DFT results

We ran r2SCAN on Sc5Mn2C7 in Cmmm and found that its d(log moment)/d(log volume) is 3.40 and its modulus of hydrostatic compression is 128 GPa.